Within DFT-r2SCAN, LaNb3O9 in C2 is found to have a Fröhlich coupling constant α for electrons of 2.33, an electron polaron binding energy of 198 meV, an effective mass of the electron polaron of 1.4 m0 and an average LO phonon energy of 82 meV. MgCdTe2 in P3m1 was studied in r2SCAN and r2SCAN+rVV10, where its n (E ⊥ c) equals 2.454 and its n (E ∥ c) equals 2.451. Within r2SCAN+U, Ba2FeF6 in Cmce is found to have a formation energy of -3.60 eV per atom. MnIr3 in P6_3/mmc was studied in DFT-r2SCAN (remark: not the ground state), where its crystallographic density Dx equals 18.70 g/cm^3, its average nearest-neighbor distance equals 2.670 Å, its unit-cell parameter a equals 5.465 Å, its c equals 4.335 Å and its average nearest-neighbor distance around Mn (CN = 12) equals 2.701 Å. the Cu2SiSe3 (010) [Cc]/ZnGeAs2 (110) [I-42d] interface was studied in r2SCAN+rVV10, where its W_sep equals 1.43 J/m², its smallest cross-interface atomic separation equals 2.34 Å and its interface dipole barrier equals 0.32 eV. Within r2SCAN+rVV10, monolayer ZrS3 on Ti(11-20) (remark: the sheet didn't stay whole) is found to have an unrelaxed interfacial cleavage energy of 6.389 J/m², an interlayer spacing at the contact of 1.529 Å, a work function Φ of the contact of 3.299 eV and an E_vac(with sheet) − E_vac(without sheet) of 1.299 eV. Within DFT-r2SCAN, RbCO in I4/mmm is found to have an in-plane electron effective mass m*ab of 0.51 m0 and an electron effective mass along c of 1.1 m0. Ba2HfIrO6 in R-3m was studied in DFT-HSE06, where its calculated lowest direct bandgap equals 1.24 eV.